DFT results

HSE06 predicts that orthorhombic Hf5Mo [No. 65] has a formation energy of 0.03 eV atom⁻¹.
r²SCAN predicts that rhombohedral Ti4V9 [No. 166] has a worst-axis resistivity scaling figure of merit ρ0 × λ of 22.5 ×10⁻¹⁶ Ω m² and a transport spin polarization Pt of -16 %.
HSE06 predicts that BaSO4 [Pnma] has a calculated VBM–CBM gap of 8.12 eV.
r2SCAN+rVV10 gives monoclinic Na2PbTcCl8 [No. 10] an effective mass mn* for electrons 19° away from [101] of 22 mₑ and an effective mass mn* for electrons 21° away from [10−1] of 33 mₑ.
r²SCAN gives orthorhombic Zr3FeC [No. 63] a shear modulus G of 72 GPa and an elastic modulus of 181 GPa.
SevenNet-l3i5 (machine-learned potential) predicts that TlHgF3 [Pm-3m] has a minimum optical phonon frequency ω_min at the Γ point (imaginary modes negative) of -85.43 cm-1.
r2SCAN+rVV10 predicts that K3CeDy3Se8 [R-3m] has a DOS effective mass md* of the conduction band of 30 mₑ, a conduction band effective density of states Nc at 300 K of 4.1e+21 cm⁻³, an energy difference between the first and second conduction bands of 0.17 eV, a hole effective mass mp* of 1.1 mₑ, a DOS effective mass m*_DOS (holes) of 2.2 mₑ and a valence-band effective DOS at 300 K of 8.3e+19 cm⁻³.
LDA predicts that tetragonal HfGeSe4 [No. 88] (remark: doubtful: it includes the strain energy of another functional's geometry) has a formation energy of -0.63 eV atom⁻¹.
r²SCAN gives orthorhombic CsMgAlF6 [No. 74] a cell volume per atom of 14.1 Å3/atom.
r²SCAN gives monoclinic ordered In0.5Ga1.5O3 [No. 8] a total magnetic moment per atom of 0.00 μB/atom.
r2SCAN+U gives orthorhombic LiMoSb2O8 [No. 65] an EFG Vzz (Li) of -0.106 ×10²¹ V/m², a lithium electric field gradient (EFG) asymmetry parameter of 0.50, an abs(CQ) for Li of 0.102 MHz, a highest-frequency Li NQR line of 0.053 MHz, an EFG Vzz (Mo) of -13.4 ×10²¹ V/m² and a molybdenum electric field gradient (EFG) asymmetry parameter of 0.04.
r²SCAN gives the (11-26) surface of CaLaSb2 [R-3m] a work function of 2.82 eV.
r2SCAN+rVV10 predicts that K2BaCaSb2 [Pmc21] has a mean Bader charge on potassium atoms of 0.73 e, a mean Bader charge on barium atoms of 1.26 e, a mean Bader charge on calcium atoms of 1.36 e and a mean Bader charge on antimony atoms of -2.04 e.
r2SCAN shifted to the HSE06 gap gives monoclinic CsSe2IO8 [No. 12] a refractive index (589 nm, 28° from c) of 1.71, an index of refraction for b-polarized light (589 nm) of 2.00 and an index of refraction at 55° to the a-axis for a wavelength of 589 nm of 2.03.
r2SCAN+rVV10 predicts that orthorhombic LiInCl2 [No. 46] has a calculated Eg (direct) of 2.39 eV.
r2SCAN+rVV10 gives the (110) tetragonal NaGaSe2 surface [No. 140] a surface IP of 4.25 eV.
r²SCAN predicts that tetragonal SrNiRhGe2 [No. 129] has a minimum Ni–Ge interatomic distance of 2.42 Å, a minimum Rh–Ge interatomic distance of 2.48 Å and a minimum Sr–Ni interatomic distance of 3.23 Å.
r2SCAN+rVV10 predicts that a-Ti0.72Ta0.14Te0.14O2.07 (remark: a learned potential made the glass) has a density of 4.878 g/cm³, a Young's modulus E of 112.256 GPa, a mean cation coordination number of 5.399, an avg. bond length of 1.944 Å and an E_form of -2.950 eV atom⁻¹.
PBEsol gives monoclinic BaP2O6 [No. 15] (on the lattice of BaAs2O6) a hole effective mass mh* harmonically averaged over directions of 2.741 mₑ.
r2SCAN+rVV10 gives triclinic Ag2HgGeTeSe3 [No. 1] an incompressibility of 37 GPa.
r²SCAN gives orthorhombic Mg4Bi2AsPO12 [No. 38] (at 3 GPa) a calculated VBM–CBM gap of 4.23 eV.
r²SCAN predicts that the (10-10) hexagonal BaZnSn surface [No. 194] (top layer Zn (out of ZnSn), then Sn (out of ZnSn) and 2 Ba) has a displacement of surface zinc atoms away from the middle of the slab of -0.40 Å.
r²SCAN gives orthorhombic BaGe6N8 [No. 44] (at 600 K) a lattice thermal conductivity of 5.1 W/mK, an isotopically pure lattice thermal conductivity of 5.1 W/mK, a κph with boundary scattering for 100 nm grains of 3.6 W/mK, a thermal diffusivity due to phonons of 1.9 mm²/s, a CV/V of 2.68 MJ/(m³ K) and a heat-capacity-weighted mean anharmonic linewidth relative to frequency (%) of 1.9.
r²SCAN gives hexagonal La3MnWO6S3 [No. 176] a 5d orbital population per W atom (occupied states) of 3.0, a mean energy of the filled tungsten 5d states measured from the valence band edge of -6.10 eV, a 2p orbital population per O atom (occupied states) of 4.8, a mean energy of the filled oxygen 2p states measured from the valence band edge of -4.00 eV, a 3p orbital population per S atom (occupied states) of 4.7 and a mean energy of the filled sulfur 3p states measured from the valence band edge of -2.93 eV.
r²SCAN gives Fe4AlGe [P3m1] a formation energy of 0.01 eV atom⁻¹.
PBEsol predicts that orthorhombic LaTaO4 [No. 36] (+2% uniaxial strain along [010]) has an elastic strain energy of 1.810 meV per atom and a uniaxial normal stress (compression negative) of 2.139 GPa.
LDA predicts that monoclinic Cu2SiS3 [Cc] has a hole effective mass mh* harmonically averaged over directions of 0.549 mₑ.
r²SCAN predicts that tetragonal Na5CuO2Te [No. 123] has an energy above the hull (EAH) of 0.0 meV per atom, a cohesive energy of the solid of 3.14 eV atom⁻¹, a density of 3.06 g/cm³ and a formation enthalpy with spin-orbit coupling of -1.223 eV atom⁻¹.
r2SCAN with HSE06 band edges predicts that interstitial aluminum in monoclinic ordered Sc0.125Al0.875N [No. 8] has a number of singly occupied orbitals in the +3 charge state of 0.00, a number of singly occupied orbitals in the +1 charge state of 0.00, a number of singly occupied orbitals in the 0 charge state of 1, a number of singly occupied orbitals in the -1 charge state of 0.00 and a number of singly occupied orbitals in the -2 charge state of 1.
PBEsol predicts that a rhodium atom occupying a titanium lattice site in tetragonal SrTiO3 [No. 140] (1 in 8) (remark: doubtful: the cell isn't fully relaxed) has an energy of substitution of 7.57 eV.
r2SCAN+rVV10 shifted to the HSE06 gap gives monoclinic Rb3BiNp2Te6 [No. 12] a calculated absorption onset energy minus bandgap of 0.06 eV, a direct absorption edge (α = 10 μm⁻¹) of 2.42 eV, an α_dir(589 nm) of 0.00 per μm and a limiting efficiency of a 0.5-micrometre-thick solar cell based on the direct absorption spectrum of 14.7 %.
r²SCAN gives FePdPt2 [R3m] an imaginary dielectric function ε2 (interband only) at 0.5 eV of 67, an imaginary dielectric function ε2 (interband only) at 0.75 eV of 63, an imaginary dielectric function ε2 (interband only) at 1 eV of 45, an imaginary dielectric function ε2 (interband only) at 1.25 eV of 40, an imaginary dielectric function ε2 (interband only) at 1.5 eV of 32 and an imaginary dielectric function ε2 (interband only) at 2 eV of 21.